Calculated properties

crystal, symmetry, theory, result
tetragonal InCoIrSc, "I-4m2, #119", DFT (r2SCAN), unit cell volume (Z = 2) 125.7 Å³; volume per atom 15.72 Å³
cubic SnLa3O, "Pm-3m, #221", SevenNet-0 (machine-learned potential), unit cell volume (5 atoms) 130.3 Å³; volume per atom 26.07 Å³
trigonal WNb5C3N3, "P3m1, #156", DFT (r2SCAN), conventional cell volume 129.1 Å³; number of formula units Z 1
monoclinic InCuCdMgSe4, "Cm, #8", r2SCAN+rVV10, volume of the conventional unit cell 410.9 Å³; number of atoms in the cell 16
trigonal TiTaSi2C4, "P3m1, #156", MS-PBEl, unit-cell volume (8 atoms) 97.07 Å³
tetragonal Co4WNb5, "P4/mmm, #123", vdW-DF, unit-cell volume 153.6 Å³; number of formula units Z 1
triclinic Lu4O5, "P-1, #2", DFT (r2SCAN), volume of the unit cell (Z = 8) 1115 Å³
orthorhombic Pb2Si2Ge3C, "Fmm2, #42", MACE-MPA-0 (machine-learned potential), unit-cell volume (32 atoms) 726.9 Å³
hexagonal Sn6Mg2Li2Na2B9N9Se16, "P-6m2, #187", r2SCAN+rVV10, unit cell volume (46 atoms) 867.6 Å³
tetragonal In5NiMn4, "P4/mmm, #123", DFT (PBEsol), unit cell volume (Z = 1) 161.3 Å³
monoclinic AmAl4Gd3O12, "Pm, #6", DFT (r2SCAN), cell volume (Z = 1) 208.6 Å³
monoclinic RuMgO4Cl, "C2/m, #12", SevenNet-l3i5 (machine-learned potential), cell volume V (Z = 4) 531.7 Å³